First-principles data

At the SevenNet-0 (machine-learned potential) level, Co3Sn2Te2 in R-3m shows a cell volume V (hexagonal axes) of 393.4 Å³ and a number of atoms in the cell of 21.
At the r²SCAN level, Co4InSc5 in P4/mmm shows a cell volume V of 169.5 Å³ and a number of formula units Z of 1.
At the r²SCAN level, O4PbSr2 in I4/mmm shows a cell volume V (Z = 2) of 227.0 Å³.
At the GGA-PBEsol level, Ba3NbSe9SrTa in P3m1 shows a cell volume V of 457.4 Å³ and a number of atoms in the cell of 15.
According to r²SCAN, Cd3SnTe4 in I-42m has a cell volume V of 606.8 Å³, a number of formula units Z of 2 and a volume per atom of 37.92 Å³.
At the OFR2 level, AlBeGaSeTe3 in P1 shows a cell volume V of 186.6 Å³ and a number of atoms in the cell of 7.
At the r2SCAN+rVV10 level, KB2F7 in C2 shows a cell volume V (Z = 2) of 289.6 Å³.
According to MACE-MPA-0 (machine-learned potential), Mo8NbW2 in C2/m has a cell volume V (Z = 2) of 351.4 Å³ and a volume per atom of 15.97 Å³.
According to r2SCAN+rVV10, AuSbTe in C2/c has a cell volume V of 652.6 Å³, a number of formula units Z of 8 and a volume per atom of 27.19 Å³.
According to r2SCAN+rVV10, AlPt2Zn in I4/mmm has a cell volume V of 112.5 Å³, a number of formula units Z of 2 and a volume per atom of 14.06 Å³.
At the r2SCANh level, Al2CaO4 in P2_1 shows a cell volume V of 355.0 Å³, a number of atoms in the cell of 28 and a volume per atom of 12.68 Å³.
At the GGA-PBEsol level, Ru2IrNi in P-6m2 shows a cell volume V of 51.73 Å³ and a number of atoms in the cell of 4.
At the vdW-DF2 level, Ge2Os in C2/m shows a cell volume V of 214.2 Å³ and a number of atoms in the cell of 12.
According to GGA-PBEsol, zinc blende TeZn has a cell volume V of 222.3 Å³ and a number of atoms in the cell of 8.
At the r²SCAN level, AgHfSe3Tl in Cmcm shows a cell volume V of 602.6 Å³, a number of atoms in the cell of 24 and a volume per atom of 25.11 Å³.
According to r2SCAN+rVV10, Rb2S6TiU2 in C2/m has a cell volume V of 612.0 Å³ and a number of atoms in the cell of 22.
At the r²SCAN level, PdNiGeSi in Pmc21 shows a cell volume V (8 atoms) of 112.0 Å³ and a volume per atom of 14.00 Å³.
At the r²SCAN level, AlGa3In2Li2 in Immm shows a cell volume V of 298.9 Å³, a number of formula units Z of 2 and a volume per atom of 18.68 Å³.
At the r²SCAN level, B4OTi3 in R-3m shows a cell volume V (hexagonal axes) of 212.2 Å³ and a number of formula units Z of 3.
According to GGA-PBEsol, Mg3Se2Te in P6_3mc has a cell volume V of 340.5 Å³ and a number of atoms in the cell of 12.
At the MACE-MPA-0 (machine-learned potential) level, AgMg2Ni in Fm-3m shows a cell volume V (Z = 4) of 262.1 Å³.
At the r²SCAN level, ordered Si0.5Sn0.5 in Cm shows a cell volume V of 322.3 Å³, a number of atoms in the cell of 12 and a volume per atom of 26.86 Å³.
At the r²SCAN level, HgMg2Te3 in Imm2 shows a cell volume V (Z = 2) of 411.8 Å³ and a volume per atom of 34.32 Å³.
At the r2SCAN+U level, Rb10Li4Fe5O20 in Cmc21 shows a cell volume V (Z = 4) of 2615 Å³ and a volume per atom of 16.76 Å³.